Calculated properties

Calculations on TiTa in P4/nmm with r²SCAN yield a magnetic moment of 0.00 μB/formula unit.
With HSE, we obtain for MgSO4 in Pmn21 a total magnetic moment of 0.00 μB/formula unit.
Calculations on Ba2AsF in Fdd2 with r2SCAN+rVV10 yield a magnetic moment of 0.00 μB/formula unit.
With GGA-PBE, we obtain for Fe3GaBi in R-3m (remark: another spin order may be lower) a total magnetic moment of 6.33 μB per formula unit.
With r2SCAN+U, we obtain for MnOF2 in P4/mbm a total spin moment of 3.0 μB per formula unit.
Calculations on NiAl2O4 in P4_122 with GGA-PBEsol yield a total spin moment per formula unit of 0.00 μB.
Calculations on EuMgBi2 in Fmmm with WC (remark: another spin order may be lower) yield a magnetic moment of 6.83 μB per formula unit.
With r2SCAN+rVV10, we obtain for Zn4As2Se in I-42d a magnetic moment of 0.00 μB per formula unit.
With r²SCAN, we obtain for LaNiO3 in P4/mbm a net moment of 1.0 μB/formula unit.
With r2SCAN+rVV10, we obtain for VPtSi in P-62m (remark: not the ground state) a magnetic moment of 1.53 μB per formula unit.
Calculations on Mn2CoSn in F-43m with HSE (remark: other calculations of this phase find no net moment) yield a magnetic moment of 9.06 μB/formula unit.
Calculations on Tl4BaSBr4 in I4/mmm with r²SCAN yield a total magnetic moment of 0.00 μB/formula unit.
With r²SCAN, we obtain for NiTiVS4 in Cm a total magnetic moment of 0.00 μB/formula unit.
With GGA-PBEsol, we obtain for Co2Pt2TiGe in P-6m2 (remark: another spin order may be lower) a magnetic moment of 1.83 μB per formula unit.
Calculations on Cr21Fe2C6 in Fm-3m with r²SCAN yield a net moment of 0.12 μB/formula unit.
Calculations on Er3O4I in Cmcm with GGA-PBE (remark: 4f moments left out) yield a total spin moment of 0.00 μB/formula unit.
With r2SCAN+rVV10, we obtain for FeBr2·2H2O in C2/m a net moment per formula unit of 0.00 μB.
Calculations on AuI3 in P2_1/c with r2SCAN+rVV10 yield a net magnetic moment of 0.00 μB/formula unit.
With GGA-PBEsol, we obtain for CoCu in Cmmm (remark: another spin order may be lower) a net moment of 1.58 μB/formula unit.
With r²SCAN, we obtain for BaCaGe in Pnma a magnetic moment of 0.00 μB/formula unit.
With BLYP, we obtain for Ce7Ni3 in P6_3mc a magnetic moment of 4.35 μB per formula unit.
Calculations on Te2Se in P-3m1 with r2SCAN+rVV10 yield a total spin moment of 0.00 μB/formula unit.
With r²SCAN, we obtain for La2PO2 in Cmce a total magnetic moment per formula unit of 0.00 μB.
With r²SCAN, we obtain for SrRu8O20 in P-42_1m a total spin moment per formula unit of 0.00 μB.